DFT results

Rb2Na4P6O18·6H2O (No. 2) by r2SCAN -> shear modulus 13.7 GPa, Young's modulus 35.2 GPa, Poisson ratio 0.28, density 2.49 g/cm³, hydrostatic bulk modulus 25.8 GPa, universal anisotropy index 1.1
hafnium nickel phosphide (HfNi5P2) (No. 71) by r2SCAN -> shear modulus 85.0 GPa, Young's modulus 225 GPa, Poisson ratio 0.32, density 9.21 g/cm³, hydrostatic bulk modulus 210 GPa, universal anisotropy index 0.41
AsMg2P3Sn2 (No. 5) by r2SCAN -> shear modulus 28 GPa, Young's modulus 73 GPa
lutetium cobalt silicide (Lu2Co3Si5) (No. 15) by r2SCAN -> shear modulus 94.3 GPa, Young's modulus 235 GPa, Poisson ratio 0.25, density 7.87 g/cm³, hydrostatic bulk modulus 155 GPa, universal anisotropy index 0.14
chromium(III) tetraphosphate (No. 14) by r2SCAN+U -> shear modulus 58 GPa, Young's modulus 136 GPa
Ta-Ni compound Ta3Ni7 (No. 2) by r2SCAN+rVV10 -> shear modulus 75 GPa, Young's modulus 204 GPa
Au2GeTe (No. 166) by r2SCAN -> shear modulus 19.3 GPa, Young's modulus 54.0 GPa, Poisson ratio 0.40, density 11.5 g/cm³, hydrostatic bulk modulus 90.9 GPa, universal anisotropy index 6.4
calcium hafnium zirconium nitride (CaHfZrN3) (No. 156) by PBEsol -> shear modulus 151 GPa, Young's modulus 364 GPa